[r2SCAN + SOC] PbSn3Te4 (Cmmm), holes (remark: The undoped crystal's own electrons and holes change the coefficient by 10 μV/K or more up to 10¹⁸ per cm³ at 300 K, up to 10¹⁹ at 600 K and up to 10²⁰ at 900 K, and the second set's often at heavier doping and lower temperature too. Those values hang on the gap, and on giving electrons and holes the same relaxation time. r2SCAN usually makes a gap too narrow. HSE06 gives these bands a gap of 0.05 eV): peak τ-scaled power factor σS²/τ at 300 K = 53 ×10¹⁰ W/(m K² s), peak τ-scaled power factor σS²/τ at 600 K = 110 ×10¹⁰ W/(m K² s), peak τ-scaled power factor σS²/τ at 900 K = 150 ×10¹⁰ W/(m K² s)